DFT results

Compound	Symmetry	Theory	Result
Ga2B4N3P3	P3m1	GAM	unit cell volume (12 atoms) 140.1 Å³
KBa2As (potassium barium arsenide)	Cmcm	r²SCAN+rVV10	cell volume 707.4 Å³; number of atoms in the cell 16
intermetallic Nb2Pt3	I4/mmm	r2SCAN	cell volume V 165.7 Å³; number of formula units Z 2
NbNiGe (niobium nickel germanide)	I4/mmm	r2SCAN	cell volume (12 atoms) 171.0 Å³
KI	Cmcm	r2SCAN	cell volume 336.6 Å³; number of formula units Z 4; volume per atom 42.07 Å³
intermetallic Pd8Li	I4/mmm	vdW-DF3-opt1	cell volume (18 atoms) 260.5 Å³
Cs2RbZnF6 (cesium rubidium zinc fluoride)	Fm-3m	r2SCAN	cell volume V 770.0 Å³; number of formula units Z 4; volume per atom 19.25 Å³
Sn2ZrTiO6 (tin zirconium titanium oxide)	R3m	PBEsol	volume of the unit cell (hexagonal axes) 400.5 Å³; number of formula units Z 3; volume per atom 13.35 Å³
Sr3LaRuZnO8	Amm2	MACE-MPA-0+D3(BJ) (machine-learned potential)	unit cell volume (Z = 2) 390.5 Å³
Be2C (beryllium carbide)	Fm-3m	CHGNet 0.3.0 (machine-learned potential)	unit cell volume (Z = 4) 81.26 Å³
CGeSi4	Imm2	GFN1-xTB (tight binding)	unit cell volume 217.1 Å³; number of formula units Z 2; volume per atom 18.09 Å³
Mg3GeTe	P3m1	r²SCAN+rVV10	volume of the conventional unit cell 123.8 Å³; number of formula units Z 1
intermetallic NbW	Amm2	r2SCAN	unit cell volume (16 atoms) 268.1 Å³
Na2MgSiS4	I-42m	MACE-MPA-0 (machine-learned potential)	unit cell volume 330.6 Å³; number of formula units Z 2
intermetallic ScHfSn	P4/nmm	HSEsol+SOC	unit cell volume (6 atoms) 136.4 Å³
InAlSbAs	Pmm2	SevenNet-0 (machine-learned potential)	unit cell volume (4 atoms) 118.6 Å³; volume per atom 29.64 Å³
Sr2PCl	R-3m	r2SCAN	unit cell volume (hexagonal axes) 360.8 Å³; number of formula units Z 3
RbKNb2O6 (rubidium potassium niobium oxide)	R3m	r2SCAN	conventional cell volume (hexagonal axes) 400.6 Å³; number of formula units Z 3
intermetallic Rh7Ni2	P-31m	MACE-MPA-0 (machine-learned potential)	conventional cell volume 122.6 Å³; number of atoms in the cell 9
La4Ni8AgPtSb6	I-42m	PBEsol	cell volume V (Z = 2) 761.8 Å³
NbSSe	R3m	optB88-vdW	unit cell volume (hexagonal axes, 9 atoms) 192.8 Å³
rock-salt SrSe	Fm-3m	LDA	unit cell volume (8 atoms) 230.8 Å³
Cu5InTe4 (copper indium telluride)	P-42m	r²SCAN+rVV10	volume of the conventional unit cell (Z = 1) 234.8 Å³; volume per atom 23.48 Å³
La2CuAuSe4	P2/c	PBEsol	unit cell volume (16 atoms) 373.6 Å³